MEAM (force field) predicts that Ir has a volume of the unit cell of 56.62 Å³ and a number of atoms in the cell of 4.

GFN1-xTB (tight binding) predicts that trigonal Mo₄SSe₇ in No. 156 (remark: doubtful: it relaxed to a cell whose proportions differ from the given one's by over 8%) has a volume of the unit cell of 239.5 Å³ and a number of formula units Z of 1.

r2SCAN+U gives cubic Tl₂MgNiF₆ in No. 225 a volume of the unit cell (Z = 4) of 545.2 Å³.

DFT-LDA gives tetragonal CrS₂ in No. 122 a volume of the unit cell of 236.1 Å³ and a number of formula units Z of 4.

GGA-PBEsol gives orthorhombic Nb₂WCo₄Ag in No. 47 a volume of the unit cell (8 atoms) of 105.2 Å³ and a volume per atom of 13.16 Å³.

HSE gives tetragonal CsKMg₂As₂ in No. 99 a volume of the unit cell of 178.6 Å³ and a number of formula units Z of 1.

MACE-MPA-0+D3(BJ) (machine-learned potential) predicts that orthorhombic Rb₂K₂Sr₃CaAs₄ in No. 42 has a volume of the unit cell of 1700 Å³, a number of formula units Z of 4 and a volume per atom of 35.42 Å³.

r²SCAN predicts that monoclinic Ba₂Nb₂O₇ in No. 12 has a volume of the unit cell (Z = 2) of 449.0 Å³.

DFT-LDA predicts that cubic CsSnBr3 in Pm-3m has a volume of the unit cell of 184.1 Å³ and a number of formula units Z of 1.

HSE gives cubic PtCu₂Al in No. 216 a volume of the unit cell of 212.3 Å³, a number of atoms in the cell of 16 and a volume per atom of 13.27 Å³.

r2SCAN+rVV10 gives rhombohedral Zr₂SnO₂Se₄ in No. 166 a volume of the unit cell (hexagonal axes, Z = 3) of 559.7 Å³ and a volume per atom of 20.73 Å³.

r2SCAN+rVV10 predicts that orthorhombic Cs₂Au₃Hg in No. 51 has a volume of the unit cell (Z = 2) of 364.6 Å³ and a volume per atom of 30.38 Å³.

BEEF-vdW predicts that orthorhombic LaAu₂In₄ in No. 62 has a volume of the unit cell (28 atoms) of 697.5 Å³.

r²SCAN predicts that orthorhombic Ca₃Zn₄ in No. 71 has a volume of the unit cell (14 atoms) of 339.8 Å³.

r²SCAN predicts that rhombohedral CsGeF₃ in No. 161 has a volume of the unit cell (hexagonal axes) of 657.3 Å³ and a number of atoms in the cell of 30.

revTPSS predicts that AlN in F-43m has a volume of the unit cell of 84.22 Å³ and a number of atoms in the cell of 8.

rigid-ion Morse (force field) gives rutile-type ZrO₂ a volume of the unit cell (6 atoms) of 76.76 Å³.

r2SCAN+D3(BJ) predicts that Sc3NbO in Pm-3m has a volume of the unit cell of 85.17 Å³ and a number of atoms in the cell of 5.

r2SCAN+U+rVV10 gives monoclinic VSbO₄Se in No. 4 a volume of the unit cell (70 atoms) of 967.4 Å³ and a volume per atom of 13.82 Å³.

revTPSS predicts that cubic Sc₃Pb in No. 221 has a volume of the unit cell of 92.34 Å³, a number of formula units Z of 1 and a volume per atom of 23.09 Å³.

r2SCAN+rVV10 predicts that K3Mg2PCl4 in R-3m has a volume of the unit cell (hexagonal axes) of 818.1 Å³ and a number of formula units Z of 3.

r2SCAN+D3(BJ)-ATM predicts that chalcopyrite CuBSe₂ has a volume of the unit cell of 267.4 Å³ and a number of atoms in the cell of 16.

GGA-PBEsol gives tetragonal PtNiCu₂ in No. 123 a volume of the unit cell (Z = 1) of 48.32 Å³.

r²SCAN predicts that TlTi2CO2 in P63/mmc has a volume of the unit cell (12 atoms) of 153.8 Å³ and a volume per atom of 12.82 Å³.

WC gives Sc3CoAl3Ge2 in P-62m a volume of the unit cell of 148.7 Å³, a number of atoms in the cell of 9 and a volume per atom of 16.53 Å³.

PET-OMAD-S (machine-learned potential) gives rhombohedral Ga₂Al₃As₄Sb in No. 160 a volume of the unit cell (hexagonal axes, 30 atoms) of 720.5 Å³ and a volume per atom of 24.02 Å³.

HSE gives ZnCl2 in I-42d a volume of the unit cell (Z = 4) of 346.7 Å³.

EAM (force field) gives monoclinic Pt₂NiAgCo₈ in No. 10 a volume of the unit cell (Z = 1) of 145.5 Å³.

GGA-PBE gives monoclinic Na₄EuSi₂Se₆ in No. 5 a volume of the unit cell of 674.4 Å³ and a number of formula units Z of 2.

optB88-vdW gives Zn5Se4Te in I-4m2 a volume of the unit cell of 499.4 Å³ and a number of atoms in the cell of 20.

r2SCAN+rVV10 predicts that monoclinic NiPS₃ in No. 12 has a volume of the unit cell (20 atoms) of 369.8 Å³ and a volume per atom of 18.49 Å³.

vdW-DF-cx gives ScInAl2N4 in P-4m2 a volume of the unit cell of 102.0 Å³ and a number of formula units Z of 1.